First-principles data

Compound; Space group; Method; Heat capacity at constant pressure at 300 K (r2SCAN) [J/(mol K)]; measured
MoP₃; Pnma; r²SCAN, quasi-harmonic to first order, at constant pressure, with the electrons' part, if any; 86.0; -
Al₄CO₄ (aluminum tetraoxycarbide); Cmc2₁; r²SCAN, quasi-harmonic to first order, at constant pressure, with the electrons' part, if any; 142.2; -
Ba₂MgSi₂O₇ (barium magnesium disilicate); C2/c; r²SCAN, quasi-harmonic to first order, at constant pressure, with the electrons' part, if any; 215; -
CaErGa; Pnma; r²SCAN, quasi-harmonic to first order, at constant pressure, with the electrons' part, if any; 73.5; -
Ag10Te4Br3; Cmcm; r²SCAN, quasi-harmonic to first order, at constant pressure, with the electrons' part, if any; 437; -
Na₂₄BeTe₇F₁₂; P3m1; r²SCAN, quasi-harmonic to first order, at constant pressure, with the electrons' part, if any; 1056; -
Ca3MgSi2O8; P21/c; r²SCAN, quasi-harmonic to first order, at constant pressure, with the electrons' part, if any; 255; heat capacity 251.6 J/(mol K) (merwinite, 296.43 K)
Mg₃Rh₄As; Im-3m; r²SCAN, quasi-harmonic to first order, at constant pressure, with the electrons' part, if any; 188.8; -
ThSe₂ (thorium diselenide); Fm-3m; r²SCAN, quasi-harmonic to first order, at constant pressure; 73.8; -
ZrGe; Fm-3m; r²SCAN+rVV10, quasi-harmonic to first order, at constant pressure; 47.4; -
Dy₂Pd₃Ga₅; Ibam; r²SCAN, quasi-harmonic to first order, at constant pressure, with the electrons' part, if any; 247; -
Zr₄Ni₄Pb₃Bi; P-43m; r²SCAN, quasi-harmonic to first order, at constant pressure, with the electrons' part, if any; 292; -
DyPdGa₂; Cmcm; r²SCAN, quasi-harmonic to first order, at constant pressure, with the electrons' part, if any; 99.2; -
La2ZnO2Cl4; P-4m2; r²SCAN+rVV10, quasi-harmonic to first order, at constant pressure; 205.2; -
Pr2CoAlO6; R-3; r²SCAN, quasi-harmonic to first order, at constant pressure, with the electrons' part, if any; 191; -
ScHTe; P-6m2; r²SCAN, quasi-harmonic to first order, at constant pressure; 57.0; -
Pr₂Ni₅B₄; C2/m; r²SCAN, quasi-harmonic to first order, at constant pressure, with the electrons' part, if any; 230; -
InS (indium monosulfide); Pnnm; r²SCAN, quasi-harmonic to first order, at constant pressure; 46.4; heat capacity 48.1 J/(mol K) (298 K)
rock-salt LaSe; Fm-3m; r²SCAN+rVV10, quasi-harmonic to first order, at constant pressure, with the electrons' part, if any; 49.8; heat capacity 11.757 cal/(mol K) (298 K)
LiPd₂Ga₃; P-3m1; r²SCAN, quasi-harmonic to first order, at constant pressure, with the electrons' part, if any; 147.6; -
BaCu2SeS; P4/nmm; r²SCAN, quasi-harmonic to first order, at constant pressure, with the electrons' part, if any; 127.0; -
TmIr₃B₂; P6/mmm; r²SCAN, quasi-harmonic to first order, at constant pressure, with the electrons' part, if any; 133.8; -
TaOsAl; P4/nmm; r²SCAN, quasi-harmonic to first order, at constant pressure, with the electrons' part, if any; 69.6; -
Tb₃Te₄Br; Pnma; r²SCAN, quasi-harmonic to first order, at constant pressure, with the electrons' part, if any; 198.4; -